[PBE] Cs12Ag2S5 (P-1): cell volume = 1015 Å³, number of atoms in the cell = 19, volume per atom = 53.43 Å³
[r2SCAN+U] WP2O7 (Pa-3): cell volume V (Z = 4) = 570.0 Å³, volume per atom = 14.25 Å³
[r²SCAN] Pd7Ge (Fm-3m): unit cell volume = 474.6 Å³, number of atoms in the cell = 32
[PBE] MoFe2Al (Fm-3m) (remark: not the ground state): unit-cell volume (Z = 4) = 199.6 Å³, volume per atom = 12.47 Å³